Computed values

Formula	Theory	Remark	Result
Pm-3m BaSnO3(110) on Cmcm CaPtO3(110)	r2SCAN+rVV10 with HSE06 band edges	-	VBO (film − the substrate) -1.36 eV; CBO (film − the substrate) -1.88 eV
GaF3 (01-12) on TeO2 (100)	r2SCAN+rVV10 with HSE06 band edges	-	VBO (film − the substrate) -6.87 eV; CBO (film − the substrate) -3.23 eV
Mg3Sb2 (0001) on SiS2 (010)	r2SCAN+rVV10 with HSE06 band edges	-	VBO (film − the substrate) 3.63 eV; CBO (film − the substrate) 0.28 eV
NdN (100) on Lu2WO6 (101)	r2SCAN+rVV10 with HSE06 band edges	4f levels left out	VBO (film − the substrate) 3.47 eV; CBO (film − the substrate) -0.78 eV
GeS (100) on ε-GaSe (0001)	r2SCAN+rVV10 with HSE06 band edges	-	VBO (film − the substrate) 0.351 eV; CBO (film − the substrate) 0.259 eV
F-43m AlAs(110) on F-43m BeTe(110)	r2SCAN+rVV10	-	VBO (film − the substrate) -0.31 eV
NaInSe2 (10-14) on ScAlN2 (110) [wurtzite (10-10)]	r2SCAN+rVV10 with HSE06 band edges	-	VBO (film − the substrate) -0.08 eV; CBO (film − the substrate) -2.50 eV
CaSO4 (001) on CuGaS2 (101), fit 2	r2SCAN+rVV10 with HSE06 band edges	-	VBO (film − the substrate) -3.39 eV; CBO (film − the substrate) 2.64 eV